DFT results

formula  space group  method  DOS(EF) [per eV per atom]
Ni₁₀P₆Sr  Pnma, no. 62  r2SCAN  0.49
RhTbZn  Pnma, no. 62  r2SCAN  0.44
Mo₉Ni₇P₆  P1̄, no. 2  r2SCAN  0.65
Au₂SnSr  Pnma, no. 62  r2SCAN  0.34
Cu₄DyIn  F4̄3m, no. 216  r2SCAN  0.044
Al₃Sb₃Y₁₀  P6̄2m, no. 189  r2SCAN  0.55
H₂Li₂Pd  I4/mmm, no. 139  r2SCAN  0.068
La12Si6Bi  Im-3  r2SCAN  0.85
AuB₅Pt₈  C2/m, no. 12  r2SCAN  0.19
Rh₄Sb₁₂Sr  Im3̄, no. 204  r2SCAN  0.49
MgNi₂Pr₂  P4/mbm, no. 127  r2SCAN  0.66
HfZn₈  I4/mmm, no. 139  r2SCAN  0.30
Ga₂Mn₅Si  I4/mmm, no. 139  r2SCAN  0.44
Rh₃Te₈  R3̄, no. 148  r²SCAN+rVV10  0.30
NbGe  Cmcm  r2SCAN  0.41
TlMo3Se3  P63/m  r²SCAN+rVV10  0.016
LaAgAl3  I-4m2  r2SCAN  0.28
CuPtSe₄  P2/m, no. 10  r2SCAN  0.42
Au₁₅Ba₂In₂  R3̄m, no. 166  r2SCAN  0.40
HfTiSn  P4/nmm  r2SCAN  0.49
CaPdSe₃U  P2₁/m, no. 11  r2SCAN  0.24
GeTi₃  I4̄, no. 82  r2SCAN  0.82
Cu3CoS4  P-43m  r2SCAN  0.43
CaS₄SrY₂  P2/m, no. 10  r2SCAN  0.34
MnRu₄Zr₃  P4/mmm, no. 123  r2SCAN  0.41
AuBiCSc₄  Cmcm, no. 63  r2SCAN  0.49
Co₈Hf₂ScTa  R3m, no. 160  r2SCAN  0.52
AlNiRhSc  F4̄3m, no. 216  r2SCAN  0.67
CdPt₂Si  Pmmn, no. 59  r2SCAN  0.27
La₈PtZn₂  C2/m, no. 12  r2SCAN  0.96
Mn6FeCo5  Immm  r2SCAN  0.56
ZrTi5  C2/c  r2SCAN  0.77